skutterudite CeP<sub>12</sub>Ru<sub>4</sub> | r2SCAN0 (remark: in its own antiferromagnetic order) | total spin moment: 0.00 μB/formula unit